Simulation summary

- Ho3Ir4Ge13 (Pm-3n): r2SCAN shortest Ir–Ge distance 2.49 Å, Ge–Ge nearest-neighbor distance 2.59 Å, shortest Ho–Ge distance 3.11 Å
- trigonal Ti$_{2}$TaAlC$_{2}$ (P$\bar{3}$m1): HSE06 density of states within about 0.4 eV of the Fermi energy 0.268 states/eV per atom, Hill shear modulus 153.7 GPa, Young's modulus (Voigt–Reuss–Hill average) 365.0 GPa, elastic constant C$_{11}$ 415.5 GPa, elastic constant C$_{12}$ 84.89 GPa, elastic constant C$_{13}$ 100.4 GPa